VRuCoSi3 in Pmm2 by PBEsol+DMFT → γ 8.682 mJ/(mol K²)
TiAuIn in P63/mmc by PBEsol+DMFT → γ 12.237 mJ/(mol K²)
tetragonal Na2NiH4 in I4/mmm by PBEsol+DMFT → γ 2.331 mJ/(mol K²)
orthorhombic Ni3Zn3Ga2 in Pmmm by PBEsol+DMFT → γ 8.440 mJ/(mol K²)
trigonal HfVInC in P-3m1 by PBEsol+DMFT → γ 7.828 mJ/(mol K²)
monoclinic VHf2SeS5 in Cm, external pressure of 2 GPa by PBEsol+DMFT → γ 38.178 mJ/(mol K²)
orthorhombic TiCo5 in Cmmm by PBEsol+DMFT → γ 59.916 mJ/(mol K²)
Ni4ZnSb in C2/m by PBEsol+DMFT → γ 12.288 mJ/(mol K²)